1. Ba3Cu2Ga3 (C2/m, no. 12): r2SCAN stiffness matrix element C46 -3.0 GPa
2. Mg5In5Ga2 (C2/m): r2SCAN absorption cross section per particle volume (C_abs/V) for a small sphere immersed in water, 400 to 700 nm 4.8 μm²/μm³, absorption cross section per particle volume (C_abs/V) for a small sphere immersed in water, 700 to 1350 nm 1.3 μm²/μm³
3. Na2LiAlF6 (P21/c, no. 14), holes in the valence band: r2SCAN + spin-orbit coupling (remark: The holes are so heavy that they may hop rather than move in bands, which the calculation assumes) S (300 K, doping 1e+18 cm⁻³) 863 uV/K, S (300 K, doping 1e+19 cm⁻³) 665 uV/K, S (300 K, doping 1e+20 cm⁻³) 466 uV/K, S (300 K, doping 1e+21 cm⁻³) 268 uV/K
4. C (carbon) (Fd-3m, no. 227), complex of substitutional Ge and a native C interstitial: HSE06 (remark: Ge_C–C_i(-2) may not be converged) Eb (Ge_C[0] + C_i[−2] ⇌ (Ge_C–C_i)[−2], positive = bound) 2.63 eV
5. HfZr6N7 (I4/mmm, no. 139), C-for-N substitution (site 1 of 4), 14.3% C: r2SCAN length of lattice vector a 3.249 angstrom, lattice parameter c 32.18 angstrom, average bond length at the dopant site (6 nearest neighbors) 2.292 angstrom, atomic volume change ΔΩ/Ω0 1.201 %
6. Ti3SbS8 (R-3m): r2SCAN+rVV10 Vzz at the Ti nucleus 1.05 ×10²¹ V/m², titanium electric field gradient (EFG) asymmetry parameter 1, unsigned quadrupole coupling constant (QCC) of Ti 6.25 MHz, maximum titanium nuclear quadrupole resonance (NQR) frequency 1.20 MHz, Vzz at the Sb nucleus -3.74 ×10²¹ V/m², antimony electric field gradient (EFG) asymmetry parameter 0.01
7. Mg6AuZn2 (P-3m1, no. 164): r2SCAN density of electronic states at εF 0.28 per eV per atom
8. MgSc3Hf2N6 (C2/m, no. 12): r2SCAN mean atoms-in-molecules (AIM) charge on Mg 1.72 e, mean atoms-in-molecules (AIM) charge on Sc 1.84 e, mean atoms-in-molecules (AIM) charge on Hf 2.27 e, mean atoms-in-molecules (AIM) charge on N -1.97 e
9. La2Zn5Si (Cmcm): r2SCAN resistivity–mean free path product along the worst axis 36.2 ×10⁻¹⁶ Ω m²
10. CaAg6F12 (P1): r2SCAN asymptotic Curie temperature -28 K
11. C13H10BrNO (P-1, no. 2): r2SCAN+rVV10 calculated derivative of the smallest direct gap with respect to ln V 1.25 eV, inverse volume compressibility 12.3 GPa
12. C7H6N4S3 (P21, no. 4): r2SCAN+rVV10 energy above hull (E_hull) 266 meV/atom, atomisation energy per atom 4.73 eV atom⁻¹, crystallographic density Dx 1.80 g/cm^3
13. O3-NaRhO2 (R-3m), Rh on Na's site: DD-RSH-CAM (remark: further charges may be stable) (+1/0) donor level above the valence band 1.63 eV, (+1/0) donor level below the conduction band 2.73 eV
14. CaAu2Sn2 (P4/nmm, no. 129): r2SCAN unscreened Drude plasma frequency ħω_p 5.35 eV, lowest unscreened intraband plasma energy over electric-field directions 5.20 eV, position of the lowest plasmon resonance 12.09 eV, plasmonic FOM (−Re ε/Im ε) at 633 nm 0.12, total solar absorptance of an opaque surface 37 %, visible light transmission (VLT) through a 10 nm film 31 %
15. Rb4K2Be2O5 (C2/m): r2SCAN V/N 18.5 Å^3/atom
16. LaCoAl5 (P4/mmm, no. 123), at 4.5 GPa: AM05 V/N 17.3 Å^3/atom
17. C3H11MnNO8P2 (P-1): r2SCAN+U+rVV10 H–O nearest-neighbor distance 0.98 angstrom, N–H nearest-neighbor distance 1.02 angstrom, H–C nearest-neighbor distance 1.09 angstrom, C–O nearest-neighbor distance 1.45 angstrom, P–O nearest-neighbor distance 1.50 angstrom, Mn–O nearest-neighbor distance 2.10 angstrom
18. Fe11TiO16 (Pnnm, no. 58): r2SCAN+U energy above hull (E_hull) 4 meV/atom, crystallographic density Dx 5.04 g/cm^3
19. SrTi(PO4)2 (C2/c, no. 15), CB electrons: HSE06 + spin-orbit coupling S (900 K, doping 1e+18 cm⁻³) -807 uV/K, S (900 K, doping 1e+19 cm⁻³) -608 uV/K, S (900 K, doping 1e+20 cm⁻³) -410 uV/K, S (900 K, doping 1e+21 cm⁻³) -208 uV/K
20. NiAu2CuSn2 (Immm), at 8 GPa: PET-OMat-S (machine-learned potential) (remark: without LO-TO splitting) top zone-centre optical mode 207 1/cm
21. Tl2Cu3NpF12 (R-3m), 237Np Mössbauer spectrum: r2SCAN+rVV10 Np isomer shift δ (vs. NpAl2) -7 mm/s
22. SrInBi (P3m1): r2SCAN+rVV10 mean atoms-in-molecules (AIM) charge on Sr 1.38 e, mean atoms-in-molecules (AIM) charge on In -0.28 e, mean atoms-in-molecules (AIM) charge on Bi -1.09 e
23. Al2AsS4 (P4/nnc, no. 126): r2SCAN Vzz at the As nucleus -22.7 ×10²¹ V/m², arsenic electric field gradient (EFG) asymmetry parameter 0.00, unsigned quadrupole coupling constant (QCC) of As 171 MHz, maximum arsenic nuclear quadrupole resonance (NQR) frequency 85.3 MHz, Vzz at the S nucleus -5.25 ×10²¹ V/m², sulfur electric field gradient (EFG) asymmetry parameter 0.85
24. KSrHg2Sb2 (P-3m1, no. 164): r2SCAN calculated band gap 0.00 eV
25. MgPd4P2 (Cmmm, no. 65): r2SCAN mean atoms-in-molecules (AIM) charge on Mg 1.65 e, mean atoms-in-molecules (AIM) charge on Pd -0.33 e, mean atoms-in-molecules (AIM) charge on P -0.16 e
26. MgHf2O5 (Cmcm, no. 63): r2SCAN shifted to the HSE06 gap direct absorption onset at α = 1 μm⁻¹ 6.69 eV, calculated onset energy in excess of the band gap Eg 0.24 eV, direct absorption onset at α = 10 μm⁻¹ 7.06 eV, coefficient of direct absorption for 589 nm light 0.00 per μm, theoretical maximum power conversion efficiency of a 0.5 μm thick solar cell from direct absorption 0.0 %
27. HfMoGe (Pnma, no. 62), +0.5% biaxial strain in the (010) plane: SevenNet-0 (machine-learned potential) lowest zone-center optical phonon frequency (negative if imaginary) 58.30 1/cm
28. Ca5(BO3)3F (Cm), (20-1) surface: r2SCAN specific surface energy 0.68 J/m^2
29. CuFe2V3O12 (P-1, no. 2): r2SCAN+U shifted to the HSE06 gap calculated onset energy in excess of the band gap Eg 0.01 eV, direct absorption onset at α = 10 μm⁻¹ 2.16 eV, coefficient of direct absorption for 589 nm light 5.8 per μm, theoretical maximum power conversion efficiency of a 0.5 μm thick solar cell from direct absorption 24.6 %
30. FrMgNiF6 (Imma, no. 74): r2SCAN+U shifted to the HSE06 gap refractive index along the a axis at 589 nm 1.64, nb(589 nm) 1.55, nc(589 nm) 1.63
31. Fe2MnGe (F-43m): r2SCAN density of electronic states at εF 0.57 per eV per atom
32. Sr2Cu4InSn3 (P-4m2, no. 115): r2SCAN formation enthalpy -0.35 eV atom⁻¹